DFT-r2SCAN run on orthorhombic ordered In0.5Al0.5P0.5Sb0.5 [Pmm2, No. 25], -2% (001) biaxial strain finished: distance from phosphorus to the furthest atom in its first coordination sphere = 2.575 Å, strain along the (001) plane normal = 2.003 %